Calculated properties

| formula | symmetry | theory | CIE L* | CIELAB a* (+ red, − green) | CIELAB yellow-blue coordinate b* | C* (CIELAB color) |
|---|---|---|---|---|---|---|
| Ni<sub>2</sub>Th<sub>2</sub>Te | C2/m | r²SCAN | 71 | 0.00 | -3 | 3 |